Ga₂GeLaPd in Imm2; r2SCAN meta-GGA; permittivity at 633 nm (ε1) 4.0; permittivity at 633 nm (ε2) 22
LaSc2Zn in P4/mmm; r2SCAN meta-GGA; permittivity at 633 nm (ε1) -1.6; permittivity at 633 nm (ε2) 20
P₅Sc₆Se in C2/m; r2SCAN meta-GGA; permittivity at 633 nm (ε1) 10; permittivity at 633 nm (ε2) 10
Al₄CuMg in Cmcm; r2SCAN meta-GGA; permittivity at 633 nm (ε1) -15; permittivity at 633 nm (ε2) 37
ordered Sr₀.₅Ca₀.₅Al in Amm2; r2SCAN meta-GGA; permittivity at 633 nm (ε1) -2.6; permittivity at 633 nm (ε2) 13
AuNNb₃ in Cmcm; r2SCAN meta-GGA; permittivity at 633 nm (ε1) 2.8; permittivity at 633 nm (ε2) 26
Ba₂Ga₆PtRh in R3̄m; r2SCAN meta-GGA; permittivity at 633 nm (ε1) 2.4; permittivity at 633 nm (ε2) 20
Al₄Ca₃Pd₄ in I4̄3m; r2SCAN meta-GGA; permittivity at 633 nm (ε1) -11; permittivity at 633 nm (ε2) 16
ordered Sr₀.₅Ca₀.₅ in P4/nmm; r2SCAN meta-GGA; permittivity at 633 nm (ε1) -8.9; permittivity at 633 nm (ε2) 4.7
Ag₂BaCa₂ in P2₁/m; r2SCAN meta-GGA; permittivity at 633 nm (ε1) -8.2; permittivity at 633 nm (ε2) 8.2
Hf2Mo in I4/mmm; r2SCAN meta-GGA; permittivity at 633 nm (ε1) 2.2; permittivity at 633 nm (ε2) 16
Al₃Ir₂NiY₃ in P6̄2m; r2SCAN meta-GGA; permittivity at 633 nm (ε1) -1.6; permittivity at 633 nm (ε2) 23
AlLa₄Pd₁₂ in Im3̄m; r2SCAN meta-GGA; permittivity at 633 nm (ε1) 9.3; permittivity at 633 nm (ε2) 16
La2Pd3Al2 in Cmcm; r2SCAN meta-GGA; permittivity at 633 nm (ε1) -1.1; permittivity at 633 nm (ε2) 15
Al₄BaPt in Pmma; r2SCAN meta-GGA; permittivity at 633 nm (ε1) 2.5; permittivity at 633 nm (ε2) 22
Au₂In₂Pd₃ in R3̄m; r2SCAN meta-GGA; permittivity at 633 nm (ε1) -7.8; permittivity at 633 nm (ε2) 9.3